Y<sub>2</sub>CaPo<sub>4</sub> (P2/m, no. 10)
functional: r2SCAN+rVV10
V<sub>zz</sub>(Ca): -0.96 ×10²¹ V/m²
electric field gradient asymmetry η at the calcium nucleus: 0.13
size of the Ca NMR quadrupolar coupling C<sub>Q</sub>: 0.949 MHz
maximum calcium nuclear quadrupole resonance (NQR) frequency: 0.203 MHz

wolframite-type TaGaO<sub>4</sub> (P2/c, no. 13)
functional: r2SCAN
modulus of rigidity: 95 GPa
modulus of elasticity in tension: 250 GPa

C<sub>5</sub>H<sub>3</sub>Ag<sub>2</sub>N<sub>2</sub>O<sub>5</sub>V (P-1, no. 2)
functional: r2SCAN+rVV10
ΔH<sub>f</sub>: -0.7 eV/atom

C9H6DyN3O7 (P-1)
functional: r2SCAN+rVV10
elastic stiffness constant C<sub>24</sub>: -20.9 GPa
elastic stiffness constant C<sub>25</sub>: 1.2 GPa
elastic stiffness constant C<sub>26</sub>: -8.3 GPa
elastic stiffness constant C<sub>34</sub>: -13.1 GPa
elastic stiffness constant C<sub>35</sub>: 12.8 GPa
elastic stiffness constant C<sub>36</sub>: -0.6 GPa

orthorhombic K<sub>2</sub>Se<sub>3</sub>(010) with a cubic BN(110) overlayer
functional: r2SCAN+rVV10 with HSE06 band edges
valence band offset of BN with respect to K<sub>2</sub>Se<sub>3</sub>: -1.65 eV
conduction band offset of BN with respect to K<sub>2</sub>Se<sub>3</sub>: 2.66 eV

MgNiSi2O6 (C2/c)
functional: r2SCAN+U
modulus of rigidity: 83 GPa
modulus of elasticity in tension: 206 GPa

Zr<sub>3</sub>O<sub>3</sub>N<sub>2</sub> (Cm, no. 8), point defect N<sub>O</sub>, 2a site at (0.55, 0, 0.01)
functional: r2SCAN with HSE06 band edges
remark: further charges may be stable
acceptor ionization energy (0/1-): 0.43 eV
acceptor level (0/1-) below E<sub>c</sub>: 3.45 eV

ordered Cd<sub>0.25</sub>Hg<sub>0.25</sub>Zn<sub>0.5</sub>Te (Cm, no. 8), point defect Ga<sub>Hg</sub>, 1/4 substitution
functional: PBEsol
substitution energy E<sub>sub</sub>: 0.4 eV

Heusler InCu<sub>2</sub>La
functional: r2SCAN
α<sub>V</sub>/3 at 100 K: 19.8 10⁻⁶/K
α<sub>V</sub>/3 at 200 K: 22.0 10⁻⁶/K
α<sub>V</sub>/3 at 300 K: 22.0 10⁻⁶/K
α<sub>V</sub>/3 at 400 K: 23.0 10⁻⁶/K
α<sub>V</sub>/3 at 500 K: 23.0 10⁻⁶/K
α<sub>V</sub>/3 at 700 K: 23.0 10⁻⁶/K

Pt9Ga2Sb (P4/mmm)
functional: r2SCAN
platinum 5d density of states at the Fermi energy per eV per platinum atom: 0.57
gallium 4s density of states at the Fermi energy per eV per gallium atom: 0.001
gallium 4p density of states at the Fermi energy per eV per gallium atom: 0.023
antimony 5s density of states at the Fermi energy per eV per antimony atom: 0.002
antimony 5p density of states at the Fermi energy per eV per antimony atom: 0.071

Fm-3m Ir(111) on P-3m1 CaMg2N2(0001)
functional: r2SCAN+rVV10
remark: this method failed a lab check: work of separation
work of interfacial separation: 1.84 J m⁻²

WPtBaO<sub>6</sub> (P312, no. 149)
functional: r2SCAN
Pugh ratio (K/G): 2.84
P-wave velocity V<sub>P</sub>: 4.45 km s⁻¹
transverse elastic wave velocity v<sub>t</sub>: 2.18 km s⁻¹
mean sound speed: 2.44 km s⁻¹
Debye temperature T<sub>D</sub>: 293 K
theoretical minimum κ<sub>L</sub>: 0.79 W m⁻¹ K⁻¹